According to r²SCAN, Cr3AlC2 (P63/mmc) has a colour CIELAB (L*) of 73, a colour CIELAB (a*) of 2, a colour CIELAB (b*) of 2 and a colour CIELAB (C*) of 3.